Calculated properties

Q: What does r²SCAN give for Ti2CN in R-3m?
A: The volume of the unit cell (hexagonal axes, 12 atoms) is 117.5 Å³ and the volume per atom is 9.790 Å³.

Task: estimate the r2SCAN+SOC result for Ca2IrRhN2 in Pmmm.
Answer: unit cell volume 97.11 Å³, number of atoms in the cell 6 and volume per atom 16.18 Å³

Q: What does r2SCAN+D3(BJ) give for Si2CSn in I-42d?
A: The unit cell volume is 268.2 Å³ and the number of atoms in the cell is 16.

Q: What does MACE-MPA-0 (machine-learned potential) give for rhombohedral trinickel diselenide?
A: The unit-cell volume (hexagonal axes) is 228.1 Å³ and the number of formula units Z is 3.

Q: What does r2SCAN+rVV10 give for W2Te2SeS in P-1?
A: The volume of the unit cell is 278.8 Å³ and the number of atoms in the cell is 12.

Q: What does SCAN+rVV10 give for Zr3Pt in Pm-3n?
A: The unit cell volume (8 atoms) is 157.6 Å³ and the volume per atom is 19.70 Å³.

Task: estimate the r2SCAN+rVV10 result for Cs3ZnBr5 in I4/mcm.
Answer: unit cell volume (Z = 4) 1356 Å³ and volume per atom 37.66 Å³

Task: estimate the r2SCAN+rVV10 result for LiCuIn2Te4 in P2221.
Answer: unit cell volume (Z = 2) 496.2 Å³

Task: estimate the PET-MAD-S 1.6 (machine-learned potential) result for NaMgP in P63mc.
Answer: volume of the unit cell (Z = 2) 149.7 Å³

Q: What does PET-MAD-S 1.6+D3(BJ) (machine-learned potential) give for C4Br6 in C2/m?
A: The conventional cell volume is 605.2 Å³ and the number of formula units Z is 2.

Q: What does r²SCAN give for Ca3Pb(CO3)4 in R32?
A: The conventional cell volume (hexagonal axes, 60 atoms) is 786.0 Å³.

Task: estimate the MACE-MPA-0 (machine-learned potential) result for hcp zinc.
Answer: cell volume V (2 atoms) 30.38 Å³ and volume per atom 15.19 Å³

Q: What does PET-OMat-S (machine-learned potential) give for SrHSI in P63mc?
A: The volume of the conventional unit cell (Z = 2) is 246.0 Å³.

Task: estimate the optB88-vdW result for cubic PZO in Pm-3m.
Answer: unit cell volume 74.17 Å³ and number of atoms in the cell 5

Q: What does HSE give for X2-YSO in C2/c?
A: The volume of the conventional unit cell is 860.8 Å³, the number of formula units Z is 8 and the volume per atom is 13.45 Å³.

Q: What does r²SCAN give for Pt16Sn16S15 in P1?
A: The volume of the conventional unit cell is 931.5 Å³ and the number of formula units Z is 1.

Task: estimate the r²SCAN result for MgCuSb2 in P4/nmm.
Answer: cell volume 174.6 Å³, number of atoms in the cell 8 and volume per atom 21.82 Å³

Q: What does r²SCAN give for nickel monophosphide in Cmc21?
A: The unit cell volume is 693.8 Å³ and the number of atoms in the cell is 56.

Task: estimate the GGA-PBEsol result for FePt2Cd in P4/mmm.
Answer: cell volume V 60.23 Å³ and number of formula units Z 1

Q: What does PET-OMat-S (machine-learned potential) give for Na3Eu3Sb2Bi in P-62m?
A: The unit-cell volume (Z = 1) is 282.5 Å³.

Q: What does GGA-PBE give for ZrAl5C6 in C2/m?
A: The cell volume V is 250.6 Å³ and the number of atoms in the cell is 24.

Q: What does HSEsol give for Co8P8Te5Se3 in P1?
A: The unit cell volume is 370.5 Å³ and the number of formula units Z is 1.

Task: estimate the HSE result for RbCl2F in Cm.
Answer: unit-cell volume (Z = 2) 262.9 Å³

Task: estimate the PW91 result for wurtzite GaAs in P63mc.
Answer: unit cell volume 94.86 Å³ and number of formula units Z 2